| Crystal | Symmetry | Method | Result |
|---|---|---|---|
| Y3Zr2N4 | P-3m1 | DFT (r2SCAN) | unit cell volume 136.9 Å³; number of atoms in the cell 9 |
| trigonal Ta5ZrCN2 | No. 156 | SCAN | unit-cell volume 123.7 Å³; number of formula units Z 1 |
| tetragonal Sr4BiSbO | No. 107 | DFT (r2SCAN) | unit cell volume (Z = 2) 438.8 Å³; volume per atom 31.34 Å³ |
| monoclinic Ga2GeSb | No. 6 | r²SCAN+rVV10 | unit cell volume 1781 Å³; number of atoms in the cell 72 |
| hexagonal V4AuCuC2 | No. 187 | DFT (r2SCAN) | unit cell volume (8 atoms) 94.78 Å³ |
| BeCdPb2As4 | I-4 | DFT (PBEsol) | unit cell volume 415.9 Å³; number of formula units Z 2; volume per atom 25.99 Å³ |
| monoclinic CsPuVSe4 | No. 11 | r²SCAN+rVV10 | unit cell volume (Z = 2) 426.0 Å³ |
| Lu2GeSiO7 | Pm | DFT (PBE) | conventional cell volume 283.9 Å³; number of formula units Z 2 |
| KPb2MgZnV3O12 | I41/a | r²SCAN+U | volume of the unit cell (160 atoms) 2123 Å³; volume per atom 13.27 Å³ |
| orthorhombic HgZn3Te4 | No. 25 | DFT (PBEsol) | volume of the conventional unit cell 235.2 Å³; number of formula units Z 1 |
| V5MnRu2 | I4/mmm | DFT (r2SCAN) | conventional cell volume (16 atoms) 207.4 Å³; volume per atom 12.96 Å³ |
| rhombohedral cadmium metasilicate | No. 167 | DFT (r2SCAN) | conventional cell volume (hexagonal axes) 276.7 Å³; number of formula units Z 6 |
| monoclinic In3AlSb3As | No. 6 | DFT (r2SCAN) | volume of the conventional unit cell 256.0 Å³; number of atoms in the cell 8 |
| monoclinic BTO | No. 11 | DFT (r2SCAN) | conventional cell volume 177.8 Å³; number of formula units Z 2 |
| hexagonal HCdSCl | No. 186 | DFT (PBE) | unit cell volume 179.0 Å³; number of formula units Z 2 |
| trigonal YCdSbTe | No. 156 | DFT (PBE) | unit cell volume 132.3 Å³; number of atoms in the cell 4 |